Computed values

Crystal	Symmetry	Functional	Result
Ca2Co5Si4	Fmmm	DFT (r2SCAN)	energy above the ground-state hull 83 meV atom⁻¹; energy of cohesion 4.64 eV atom⁻¹; electronic density of states at the Fermi level N(EF) 0.32 per eV per atom; band-structure Sommerfeld coefficient γ_band 8.4 mJ/(mol K²); ρ 4.99 g cm⁻³
Mg2Cu2Ga3	C2/m	DFT (r2SCAN)	energy above the ground-state hull 33 meV atom⁻¹; energy of cohesion 2.99 eV atom⁻¹; electronic density of states at the Fermi level N(EF) 0.24 per eV per atom; band-structure Sommerfeld coefficient γ_band 3.99 mJ/(mol K²); ρ 5.69 g cm⁻³
NiPdZn4	C2/m	DFT (r2SCAN)	energy above the ground-state hull 52 meV atom⁻¹; energy of cohesion 2.72 eV atom⁻¹; electronic density of states at the Fermi level N(EF) 0.31 per eV per atom; band-structure Sommerfeld coefficient γ_band 4.44 mJ/(mol K²); ρ 9.00 g cm⁻³
Tl3AgMn2Se6	C2/m	DFT (r2SCAN)	energy above the ground-state hull 40 meV atom⁻¹; energy of cohesion 3.06 eV atom⁻¹; electronic density of states at the Fermi level N(EF) 0.45 per eV per atom; band-structure Sommerfeld coefficient γ_band 12.6 mJ/(mol K²); ρ 7.53 g cm⁻³; formation energy with SOC -0.471 eV atom⁻¹
Sr2Ag3In2	Cmcm	DFT (r2SCAN)	energy above the ground-state hull 39 meV atom⁻¹; energy of cohesion 2.79 eV atom⁻¹; electronic density of states at the Fermi level N(EF) 0.40 per eV per atom; band-structure Sommerfeld coefficient γ_band 6.58 mJ/(mol K²); ρ 6.49 g cm⁻³
Mg3Co2Ga3	Pnma	DFT (r2SCAN)	energy above the ground-state hull 63 meV atom⁻¹; energy of cohesion 3.02 eV atom⁻¹; electronic density of states at the Fermi level N(EF) 0.39 per eV per atom; band-structure Sommerfeld coefficient γ_band 7.28 mJ/(mol K²); ρ 5.01 g cm⁻³
Ti8Co2Bi	C2/m	DFT (r2SCAN)	energy above the ground-state hull 53 meV atom⁻¹; energy of cohesion 4.64 eV atom⁻¹; electronic density of states at the Fermi level N(EF) 0.81 per eV per atom; band-structure Sommerfeld coefficient γ_band 20.9 mJ/(mol K²); ρ 6.44 g cm⁻³; formation energy with SOC -0.154 eV atom⁻¹
VMoPd4	P4/mmm	DFT (r2SCAN)	energy above the ground-state hull 23 meV atom⁻¹; energy of cohesion 4.63 eV atom⁻¹; electronic density of states at the Fermi level N(EF) 0.65 per eV per atom; band-structure Sommerfeld coefficient γ_band 9.12 mJ/(mol K²); ρ 10.74 g cm⁻³
Al5S8	F-43m	DFT (r2SCAN)	energy above the ground-state hull 75 meV atom⁻¹; energy of cohesion 4.32 eV atom⁻¹; electronic density of states at the Fermi level N(EF) 0.37 per eV per atom; band-structure Sommerfeld coefficient γ_band 11.4 mJ/(mol K²); ρ 2.69 g cm⁻³
L21 Au2ZrIn	-	DFT (r2SCAN)	energy above the ground-state hull 29 meV atom⁻¹; energy of cohesion 4.26 eV atom⁻¹; electronic density of states at the Fermi level N(EF) 0.31 per eV per atom; band-structure Sommerfeld coefficient γ_band 2.88 mJ/(mol K²); ρ 12.84 g cm⁻³; formation energy with SOC -0.541 eV atom⁻¹
Ta4PtSi	P4/mcc	DFT (r2SCAN)	energy above the ground-state hull 64 meV atom⁻¹; energy of cohesion 7.54 eV atom⁻¹; electronic density of states at the Fermi level N(EF) 0.87 per eV per atom; band-structure Sommerfeld coefficient γ_band 12.30 mJ/(mol K²); ρ 15.59 g cm⁻³; formation energy with SOC -0.536 eV atom⁻¹
ZrRhIrGa	I-4m2	DFT (r2SCAN)	energy above the ground-state hull 0.0 meV atom⁻¹; energy of cohesion 6.17 eV atom⁻¹; electronic density of states at the Fermi level N(EF) 0.23 per eV per atom; band-structure Sommerfeld coefficient γ_band 2.20 mJ/(mol K²); ρ 12.09 g cm⁻³; formation energy with SOC -0.888 eV atom⁻¹